Computed values

## Mo2Se4Te2V (P3m1)
r²SCAN+rVV10 results
remark: another spin order may be lower
magnetic moment: 1.03 μB/formula unit